With MACE-MPA-0 (machine-learned potential), we obtain for InAl$_5$N$_6$ (No. 157) a cell volume of 136.9 Å³, a number of formula units Z of 1 and a volume per atom of 11.41 Å³.
With PBEsol, we obtain for CdZn$_3$Ir$_2$Sr$_2$ (No. 6) a cell volume of 181.1 Å³, a number of formula units Z of 1 and a volume per atom of 22.64 Å³.
Calculations on Zn$_{11}$LaGe (No. 12) with r²SCAN yield a unit cell volume of 420.2 Å³ and a number of atoms in the cell of 26.
Calculations on V$_2$NbTaN$_4$ (No. 25) with r2SCAN+SOC yield a conventional cell volume (8 atoms) of 77.89 Å³.